Task: estimate the r2SCAN result for Zr4AlN2 (Cmcm, No. 63).
Answer: shear modulus 99.2 GPa, Young's modulus (Y) 249 GPa, Poisson ratio 0.25, crystal density 6.29 g/cm^3, bulk modulus under hydrostatic loading 168 GPa and Ranganathan–Ostoja-Starzewski anisotropy index 0.30